Calculated properties

crystal & space group & theory & remark & energy of mixing from RbCdF3 and RbHgF3 in the Pm-3m structure [meV/atom] \\
\hline
Rb$_2$CdHgF$_6$ & Fm-3m, no. 225 & SevenNet-0 (machine-learned potential) & doubtful: the cell and its end members may not have kept one structure & 3.032 \\